r²SCAN predicts that PbBiOsO₆ (space group P-31c, #163) has a T_Curie of 325 K, a mean-field transition temperature T_MF of 438 K, a θ_CW of 438 K and a width of the magnon spectrum of 337 meV.
r²SCAN gives Sc2NiGe2 (space group C2/m) a T_Curie of 131 K, a mean-field transition temperature T_MF of 200 K, a θ_CW of 200 K and a width of the magnon spectrum of 254 meV.